## Ba2SrZn3O6 [C2]
HSE06 results
unit-cell volume (24 atoms): 390.4 Å³

## MgTiIrGa [F$\bar{4}$3m]
TM results
unit-cell volume (Z = 4): 236.4 Å³
volume per atom: 14.78 Å³

## Co9Ge4B2 [I-42m]
r²SCAN results
unit-cell volume (30 atoms): 320.7 Å³

## RbMgAs [P4/nmm]
r²SCAN results
unit-cell volume (Z = 2): 172.1 Å³

## TlBiCr2O6 [Pmm2]
PET-OMat-S (machine-learned potential) results
unit-cell volume (10 atoms): 135.9 Å³
volume per atom: 13.59 Å³

## Nb2TaTiSi2 [Immm]
HSE03 results
unit-cell volume (12 atoms): 192.7 Å³

## GaAl$_{11}$ [Amm2]
PET-OMat-S (machine-learned potential) results
unit-cell volume (24 atoms): 398.3 Å³

## FeNi$_4$ [Immm]
HSE06 results
unit-cell volume (Z = 2): 113.1 Å³
volume per atom: 11.31 Å³